Simulation summary

SnS in Pnma / PET-OMAD-S (machine-learned potential) / cell volume V: 185.8 Å³ / number of formula units Z: 4 / volume per atom: 23.23 Å³
DyAuGe in P63mc / MACE-MPA-0 (machine-learned potential) / cell volume V (6 atoms): 126.8 Å³
V4Si2CN in P-3m1 / PBEsol / cell volume V: 87.59 Å³ / number of formula units Z: 1 / volume per atom: 10.95 Å³
BiSbSeTe2 in R3m / PBE+D3(BJ) / cell volume V (hexagonal axes, Z = 3): 460.6 Å³
alpha-GeSe / r2SCAN+rVV10 / cell volume V: 189.2 Å³ / number of atoms in the cell: 8
CaOs2Al3 in P4/mmm / TM / cell volume V: 97.84 Å³ / number of formula units Z: 1
Cu4FeSe4 in I-42m / r²SCAN / cell volume V (Z = 2): 345.1 Å³
3R-AgInO2 / vdW-DF-cx / cell volume V (hexagonal axes): 180.7 Å³ / number of formula units Z: 3
TaW2Ga4 in C2/m / PET-OMAD-S (machine-learned potential) / cell volume V: 214.3 Å³ / number of formula units Z: 2 / volume per atom: 15.30 Å³
delafossite AgGaO2 in R-3m / r²SCAN / cell volume V (hexagonal axes): 144.4 Å³ / number of atoms in the cell: 12
C13H16FNO in P21 / r2SCAN+rVV10 / cell volume V: 537.0 Å³ / number of formula units Z: 2
TaAg in P4/nmm / PBEsol / cell volume V (4 atoms): 69.03 Å³
AsP in C2/m / r2SCAN+rVV10 / cell volume V: 172.6 Å³ / number of formula units Z: 4
CoPdB in Ima2 / PBEsol / cell volume V (Z = 4): 120.1 Å³ / volume per atom: 10.01 Å³
ordered Na0.75Li0.25GaS2 in P-4 / PBEsol / cell volume V: 356.8 Å³ / number of atoms in the cell: 16
SiC in P-4m2 / SCAN+rVV10 / cell volume V: 83.70 Å³ / number of atoms in the cell: 8 / volume per atom: 10.46 Å³
Au2SbAsTe2 in P21/c / r2SCAN+rVV10 / cell volume V: 625.4 Å³ / number of atoms in the cell: 24 / volume per atom: 26.06 Å³
AgInSn in Ima2 / r²SCAN / cell volume V (Z = 4): 275.4 Å³
CaGaSiN in P4/nmm / HISS+SOC / cell volume V: 134.1 Å³ / number of formula units Z: 2
half-Heusler TmNiSb / r²SCAN / cell volume V (Z = 4): 243.6 Å³
Cs4AsF in C2/c / r2SCAN+rVV10 / cell volume V (24 atoms): 1055 Å³ / volume per atom: 43.94 Å³
KCdInSb2 in Pnma / rev-vdW-DF2 / cell volume V: 683.2 Å³ / number of formula units Z: 4
CsK3Cl8F4 in I4/mmm / PBEsol / cell volume V: 817.9 Å³ / number of formula units Z: 2
Cu2BeTe2 in P-4m2 / r²SCAN / cell volume V: 102.0 Å³ / number of atoms in the cell: 5 / volume per atom: 20.40 Å³